Hf₂Te(001) (C2/m) on a BaTiO₃(010) (Amm2) substrate
functional: r2SCAN+rVV10
shortest distance across: 1.95 Å
interface dipole: -0.0948 eV

EuAgSeF [P4/nmm, no. 129]
functional: SevenNet-0 (machine-learned potential)
energy of formation: -1.99 eV/atom

Zr₄Fe₂N [Fd-3m, no. 227]
functional: DFT-r2SCAN
shear modulus: 69.4 GPa
Young's modulus: 178 GPa
Poisson ratio: 0.28
density: 7.08 g/cm³
hydrostatic bulk modulus: 135 GPa
universal anisotropy index: 0.04

C₄H₅LiO₂ [C2/c, no. 15], negative charge carriers (e⁻)
functional: r2SCAN + spin-orbit coupling
remark: The electrons are so heavy that they may hop rather than move in bands, which the calculation assumes
Seebeck coefficient at 600 K (doping 1e+18 per cm³): -784 μV/K
Seebeck coefficient at 600 K (doping 1e+19 per cm³): -585 μV/K
Seebeck coefficient at 600 K (doping 1e+20 per cm³): -386 μV/K
Seebeck coefficient at 600 K (doping 1e+21 per cm³): -182 μV/K